Computed values

Within r2SCAN, Ag3GaSiO5 (No. 13) is found to have a magnetic moment of 0.0 μB per atom. Within r2SCAN, barium titanium oxide (Ba2TiO4) (No. 180) is found to have a magnetic moment of 0.0 μB per atom.